Simulation summary

ZrTi2Sn [Cmcm]
functional: r2SCAN
mean Bader charge (Zr): 1.23 e
mean Bader charge (Sn): -1.92 e

MgI2(0001) covered by AuSn(10-11)
functional: r²SCAN+rVV10
shortest distance across: 3.09 Å
interface dipole: 0.599 eV

SrBr3 (strontium bromide) [R-3c]
functional: r2SCAN
density: 4.37 g/cm³
energy above competing phases: 221 meV/atom
states at Fermi level: 0.32 per eV per atom

Y3Cu4Si4 (yttrium copper silicide) [Immm]
functional: r2SCAN
vibrational free energy (50 K): 37 meV/atom
vibrational free energy (100 K): 34 meV/atom
vibrational free energy (200 K): 18 meV/atom
vibrational free energy (298 K): -8 meV/atom
vibrational free energy (600 K): -129 meV/atom
vibrational free energy (1000 K): -350 meV/atom